Simulation summary

FeTeS (Pmn2_1) was studied in r²SCAN, where its elastic constant (C11) equals 222 GPa, its elastic constant (C12) equals 37.1 GPa, its elastic constant (C13) equals 70.8 GPa, its elastic constant (C22) equals 285 GPa, its elastic constant (C23) equals 46.3 GPa and its elastic constant (C33) equals 229 GPa. MgHf2Ti (P4/mmm) was studied in r²SCAN, where its quadrupole coupling size (Hf) equals 260 MHz, its highest NQR line (Hf) equals 55.7 MHz, its field gradient Vzz (Ti) equals -0.92 ×10²¹ V/m², its field gradient's asymmetry (Ti) equals 0.00, its quadrupole coupling size (Ti) equals 5.50 MHz and its highest NQR line (Ti) equals 1.18 MHz. Within r²SCAN, FeB-type TiB is found to have a mean linear thermal expansion (1000 K) of 8.3 ppm/K and a mean linear thermal expansion (1300 K) of 8.5 ppm/K. Within r²SCAN, NbPdPt (Cmcm) is found to have a quadrupole coupling size (Pd) of 72.8 MHz and a highest NQR line (Pd) of 19.5 MHz. Within r²SCAN+rVV10, BaTbAgTe3 (Cmcm) is found to have an elastic constant (C44) of 9.8 GPa, an elastic constant (C55) of 23.0 GPa and an elastic constant (C66) of 32.9 GPa. PbAs2O6 (P6_3/mcm) was studied in r²SCAN, where its calculated band gap equals 3.1 eV. Within r²SCAN+rVV10 shifted to the HSE06 gap, C9H6FeO8 (P-1) is found to have a refractive index at 589 nm (at 40° from b) of 1.72, a refractive index at 589 nm (at 40° from c) of 1.76 and a refractive index at 589 nm (at 53° from b) of 1.85. Within r²SCAN+rVV10, Tl2AsCl5 (I4mm) is found to have a nearest neighbours (As–Cl) of 2.18 Å and a nearest neighbours (Tl–Cl) of 3.33 Å. Within r²SCAN+rVV10, W(110) on ZrO2(001) (tetragonal zirconia structure) is found to have a spacing of 1.57 Å. Ba7Pd(BO3)6 (R-3) was studied in r²SCAN with spin–orbit coupling (remark: The holes are so heavy that they may hop rather than move in bands, which the calculation assumes), where its undoped conductivity over relaxation time (a, 900 K) equals 1.9e-05 ×10¹⁸ per Ω m s and its undoped conductivity over relaxation time (c, 900 K) equals 2.7e-05 ×10¹⁸ per Ω m s. Y2Rh (Pnma) was studied in r²SCAN, where its interband ε2 (0.5 eV) equals 53, its interband ε2 (0.75 eV) equals 39, its interband ε2 (1 eV) equals 25, its interband ε2 (1.25 eV) equals 22, its interband ε2 (1.5 eV) equals 20 and its interband ε2 (2 eV) equals 14. The Ge_{Si}–Ge_{Si} center in low quartz (SiO2) was studied in HSE06, where its binding energy (positive if they attract) (Ge_Si(0) + Ge_Si(0) → Ge_Si–Ge_Si(0)) equals 0.01 eV.